Q: What does r²SCAN give for cubic Ca₃Pd₄Al₄ [I4̄3m]?
A: The E_above_hull is 73 meV per atom, the E_coh is 4.09 eV per atom, the N(E_F) is 0.49 per eV per atom, the band value of the electronic specific heat coefficient is 12.8 mJ/(mol K²) and the density ρ is 4.72 g/cm3.